DFT results

Q: What does PBEsol give for Al2BP3 [P3m1] (-0.8% biaxial strain parallel to (0001))?
A: The E_strained − E_unstrained is 1.397 meV/atom and the mean biaxial stress (tension positive) is -1.605 GPa.

Q: What does PBE0@PBE give for a Ga5P2As2Sb(010) slab [Cm] (4.0 Å thick film)?
A: The computed minimum vertical band gap is 3.058 eV.

Task: estimate the VASP (PBEsol with hybrid band edges) result for GaP:Be ([Be] = 10^17.2 cm⁻³, growth temperature 900 °C, anion share 0.6).
Answer: log10 p (cm^-3) 17.17, E_A − E_V 0.0392 eV, log₁₀(compensating charge density/cm⁻³) 14.41 and μ − μ_sat -0.910 eV

Task: estimate the r²SCAN+rVV10 result for TiO(SO4) [Cc].
Answer: computed smallest valence-to-conduction band separation at the same k-point 3.57 eV